Calculated properties

## holmium gallium garnet (Ho$_3$Ga$_5$O$_{12}$), temp. 600 K
r2SCAN results
isotopically pure lattice thermal conductivity: 3.6 W/(m·K)
C$_V$/V: 3.35 MJ/(m³ K)
heat-capacity-weighted phonon–phonon linewidth in per cent of frequency: 4.2
third- to second-order force ratio F$_3$/F$_2$ in percent at classical thermal displacements: 21

## Zn$_4$P$_6$ON$_{12}$ in #217, temp. 300 K
r2SCAN results
isotopically pure lattice thermal conductivity: 30 W/(m·K)
C$_V$/V: 2.18 MJ/(m³ K)
heat-capacity-weighted phonon–phonon linewidth in per cent of frequency: 0.99
third- to second-order force ratio F$_3$/F$_2$ in percent at classical thermal displacements: 11

## Ce$_3$Au$_3$Bi$_4$ in #220, temp. 300 K
r2SCAN+rVV10 results
isotopically pure lattice thermal conductivity: 1.4 W/(m·K)
C$_V$/V: 1.51 MJ/(m³ K)
heat-capacity-weighted phonon–phonon linewidth in per cent of frequency: 1.7
third- to second-order force ratio F$_3$/F$_2$ in percent at classical thermal displacements: 20